DFT results

| crystal | symmetry | functional | lifetime of electrons at 2 eV by G0W0 from PBEsol [fs] | inelastic mean free path of electrons at 2 eV by G0W0 from PBEsol [nm] | inelastic mean free path of electrons at 5 eV by G0W0 from PBEsol [nm] | lifetime of holes at 2 eV by G0W0 from PBEsol [fs] | inelastic mean free path of holes at 2 eV by G0W0 from PBEsol [nm] | ratio of majority to minority electrons' paths at 2 eV by G0W0 from PBEsol |
|---|---|---|---|---|---|---|---|---|
| Zn<sub>5</sub>Fe<sub>4</sub> | I4/mmm | G0W0 from PBEsol | 2.8 | 1.5 | 1.6 | 3.4 | 0.5 | 12.2 |